Computed values

| crystal | space group | case | method | remark | result |
|---|---|---|---|---|---|
| Zr3GaC | Cmcm | - | r2SCAN | - | heat of formation -0.78 eV atom⁻¹ |
| MgYScCo2 | I-4m2 | - | PBEsol+DMFT | - | theoretical band gap E$_g$ 0.00 eV |
| BaMg4Ga | Pmma | - | r2SCAN | - | hyperbolic window width 0.00 eV; interband ε$_2$ averaged over 800–2500 nm 36 |
| rhombohedral Sr$_3$CaRhO$_6$ | R$\bar{3}$c, #167 | - | r2SCAN | - | m$_e$* 6.10 mₑ |
| KCaI3 | R-3 | - | MS-PBEl | doubtful | hole effective mass (harmonic mean over directions) 1.535 mₑ |
| anti-CdI2-type Ti2O | P-3m1 | +4.5% shear strain between [0001] and [1-100] | PBEsol+DMFT | - | max. long-lived d moment (PM state) 0.059 Bohr magnetons; highest instantaneous on-site magnetic moment of the d electrons 1.575 Bohr magnetons; quasiparticle mass renormalization 1.221 |
| tetragonal GaAl$_4$N$_2$As$_3$ | I$\bar{4}$m2, #119 | same cell size and shape as GaAl$_4$N$_2$P$_3$ | vdW-DF2 | - | theoretical band gap E$_g$ 0.00 eV |
| CaPb | P4/mmm | - | LDA | - | density of electronic states g(E) within roughly 0.2 eV on either side of the Fermi level 0.397 states/eV per atom |
| TiTe4 | P4/mcc | - | r²SCAN+rVV10 | - | magnetic moment per atom 0.00 μB/atom |
| cubic Pt$_3$Se$_4$ | Fd$\bar{3}$m, #227 | - | r2SCAN | - | second-order elastic constant C$_{11}$ 159 GPa; second-order elastic constant C$_{12}$ 97.5 GPa; second-order elastic constant C$_{44}$ 32.7 GPa |
| tetragonal CaCu$_2$Sb$_2$ | P4/nmm, #129 | - | r2SCAN | - | Ca 3d projected DOS at the Fermi level (states/eV per Ca atom) 0.14; Cu 3d projected DOS at the Fermi level (states/eV per Cu atom) 0.11; Sb 5s projected DOS at the Fermi level (states/eV per Sb atom) 0.034; Sb 5p projected DOS at the Fermi level (states/eV per Sb atom) 0.37 |
| triclinic Ba$_4$Y$_3$F$_{17}$ | P1, #1 | - | r2SCAN | - | convex hull distance ΔE$_{hull}$ 0.0 meV atom⁻¹; crystal binding energy relative to isolated atoms 5.85 eV atom⁻¹; mass per unit volume 5.27 g/cm3 |
| RhIrGe2 | P21/m | - | r2SCAN | - | 4p orbital population per Ge atom (occupied states) 2.6; occupied Ge 4p band centre relative to E$_F$ -3.98 eV |
| (100) tetragonal RbNaSe surface | P4/nmm, #129 | t$_{film}$ = 4.8 Å | HSEsol | - | surface electron affinity χ 1.03 eV |
| orthorhombic La$_2$PtAgGe$_4$ | Amm2, #38 | - | r2SCAN | - | ε$_2$ at 0.5 eV excluding the intraband (Drude) term 61; ε$_2$ at 0.75 eV excluding the intraband (Drude) term 52; ε$_2$ at 1 eV excluding the intraband (Drude) term 41; ε$_2$ at 1.25 eV excluding the intraband (Drude) term 31; ε$_2$ at 1.5 eV excluding the intraband (Drude) term 22; ε$_2$ at 2 eV excluding the intraband (Drude) term 17 |
| hexagonal YbNiP | P6$_3$/mmc, #194 | - | r2SCAN | - | mass per unit volume 8.69 g/cm3; formation energy with respect to competing phases -80 meV atom⁻¹; crystal binding energy relative to isolated atoms 4.53 eV atom⁻¹; electronic density of states at the Fermi level N(E$_F$) 1.42 per eV per atom |
| tetragonal KMgBi | P4/nmm, #129 | - | r2SCAN | - | bulk modulus B$_0$ 22 GPa |
| K2CeErSe4 | P2/m | - | r²SCAN+rVV10 | - | electron effective mass m$_n$* (density of states) 1.1 mₑ; effective density of states in the conduction band at 300 K 3e+19 cm^-3; energy difference from the first conduction band to the next with the same spin 0.01 eV; energy separation to the opposite-spin conduction band minimum 0.09 eV; valence-band density-of-states effective mass 15 mₑ; valence band effective density of states N$_v$ at 300 K 1.5e+21 cm^-3 |
| trigonal Sr$_3$Ga$_3$Ge$_2$SbO$_{14}$ | P321, #150 | free carriers (electrons) | r²SCAN with spin–orbit coupling | - | maximum power factor per unit relaxation time (PF/τ) at 300 K 2.6 ×10¹⁰ W/(m K² s); maximum power factor per unit relaxation time (PF/τ) at 600 K 7.1 ×10¹⁰ W/(m K² s); maximum power factor per unit relaxation time (PF/τ) at 900 K 13 ×10¹⁰ W/(m K² s) |
| ZrFe | Pm-3m | - | r2SCAN | - | heat of formation -0.03 eV atom⁻¹ |
| La3HfBi5 | P63/mcm | neutral La vacancy, La-rich | r²SCAN+rVV10 | - | energy of formation 3.71 eV |
| monoclinic IrRh$_5$Co$_8$ | C2, #5 | - | HSE06 | - | density of electronic states g(E) within roughly 0.4 eV on either side of the Fermi level 0.449 states/eV per atom; spin polarisation near the Fermi level -38.48 %; highest spin magnetic moment among all atomic sites 2.293 Bohr magnetons |
| tetragonal K$_2$NaMnF$_6$ | I4/mmm, #139 | - | r²SCAN+U | - | unsigned quadrupole coupling constant (QCC) of Na 1.54 MHz; frequency of the uppermost Na NQR line 0.771 MHz; V$_{zz}$ at the Mn nucleus -9.13 ×10²¹ V/m²; EFG asymmetry (Mn) 0.00; unsigned quadrupole coupling constant (QCC) of Mn 72.8 MHz; frequency of the uppermost Mn NQR line 21.8 MHz |
| triclinic PbWO$_3$ | P1, #1 | - | r²SCAN+U | - | heat of formation -1.77 eV atom⁻¹ |
| CdZnTe$_2$ (100) [zincblende (110)]/ZnSe (110) | - | - | r²SCAN+rVV10 | - | separation work 0.173 J/m2; shortest interfacial contact distance 2.73 angstrom; interface dipole potential step ΔV -0.214 eV |
| trigonal Zr$_3$Pt$_2$NiGe$_3$ | P3m1, #156 | +0.5% isotropic strain within the (11$\bar{2}$0) plane | PBEsol | - | mean atomic volume 18.4 Å^3/atom |
| MoRh7 | Fm-3m | - | r2SCAN | - | V$_{zz}$ at the Mo nucleus 0.00 ×10²¹ V/m² |
| triclinic C$_{15}$H$_9$Br$_3$N$_2$O$_2$ | P1, #1 | - | r²SCAN+rVV10 shifted to the HSE06 gap | - | 589 nm refractive index for polarization 45° off the c-axis 1.78; principal refractive index at 589 nm (39° from b) 1.87; index of refraction along a at a wavelength of 589 nm 2.04 |
| zircon (ZrSiO$_4$) | - | phosphorus at the silicon position adjacent to lanthanum at the zirconium position | HSE06 | shallow levels aren't counted | most positive stable charge state 1 e; lowest stable net charge -2 e |
| BCaCuPt3 | P6/mmm, no. 191 | - | PBEsol | - | mass per unit volume 12.65 g/cm3; average nearest-neighbor distance 2.402 angstrom; cell length a 5.452 angstrom; unit-cell parameter c 7.133 angstrom; mean distance d$_{avg}$ of the 2 nearest atoms from the Pt site 2.171 angstrom |
| SrMg2F6 | P-31m | - | r²SCAN with spin–orbit coupling | - | VB spin splitting 0.00 meV; α (VB spin splitting) 0.00 eV Å; conduction-band spin splitting 0.00 meV; linear spin-splitting coefficient of the conduction band 0.00 eV Å |
| I-42d ZnSnAs2(100) on Fd-3m Ge(100), fit 3 | - | - | r²SCAN+rVV10 | - | separation work 1.24 J/m2; shortest interfacial contact distance 2.45 angstrom; interfacial dipole shift 0.11 eV |